Simulation summary

Task: estimate the DFT-r2SCAN result for tin-119 Mössbauer spectra of intermetallic Ag₂GaSn (#11).
Answer: isomer shift against CaSnO3 or SnO2 (Sn) 2.43 mm/s, quadrupole splitting (Sn) 0.74 mm/s, field gradient Vzz (Sn) -8.95 ×10²¹ V/m² and field gradient's asymmetry (Sn) 0.14

Q: What does r²SCAN+rVV10 give for the 119Sn Mössbauer spectrum of RbAgSnCl6 (P-31c)?
A: The isomer shift against CaSnO3 or SnO2 (Sn) is 0.69 mm/s, the quadrupole splitting (Sn) is 0.03 mm/s, the field gradient Vzz (Sn) is -0.34 ×10²¹ V/m² and the field gradient's asymmetry (Sn) is 0.00.

Q: What does DFT-r2SCAN give for the 119Sn Mössbauer spectrum of TaNb6Sn (Pm-3)?
A: The isomer shift against CaSnO3 or SnO2 (Sn) is 1.45 mm/s and the quadrupole splitting (Sn) is 0.00 mm/s.

Q: What does DFT-r2SCAN give for the 119Sn Mössbauer spectrum of HfFeSn (Cmcm)?
A: The isomer shift against CaSnO3 or SnO2 (Sn) is 1.49 mm/s, the quadrupole splitting (Sn) is -0.95 mm/s, the field gradient Vzz (Sn) is 10.2 ×10²¹ V/m² and the field gradient's asymmetry (Sn) is 0.92.

Q: What does DFT-r2SCAN give for tin-119 Mössbauer spectra of ordered LaCoSn₀.₅Si₀.₅ (#99)?
A: The isomer shift against CaSnO3 or SnO2 (Sn) is 1.74 mm/s, the quadrupole splitting (Sn) is -0.01 mm/s, the field gradient Vzz (Sn) is 0.093 ×10²¹ V/m² and the field gradient's asymmetry (Sn) is 0.00.

Q: What does r²SCAN+rVV10 give for tin-119 Mössbauer spectra of sodium lead tin sulfide (Na₂PbSnS₄) (#31)?
A: The isomer shift against CaSnO3 or SnO2 (Sn) is 1.31 mm/s, the quadrupole splitting (Sn) is -0.63 mm/s, the field gradient Vzz (Sn) is 7.19 ×10²¹ V/m² and the field gradient's asymmetry (Sn) is 0.64.

Task: estimate the r²SCAN+rVV10 result for the 119Sn Mössbauer spectrum of Ag8SnTe6 (Pmn21).
Answer: isomer shift against CaSnO3 or SnO2 (Sn) 1.84 mm/s, quadrupole splitting (Sn) -0.25 mm/s, field gradient Vzz (Sn) 2.98 ×10²¹ V/m² and field gradient's asymmetry (Sn) 0.15

Q: What does DFT-r2SCAN give for tin-119 Mössbauer spectra of barium tin fluoride (BaSnF₄) (#38)?
A: The isomer shift against CaSnO3 or SnO2 (Sn) is 3.77 mm/s, the quadrupole splitting (Sn) is 0.78 mm/s, the field gradient Vzz (Sn) is -9.38 ×10²¹ V/m² and the field gradient's asymmetry (Sn) is 0.12.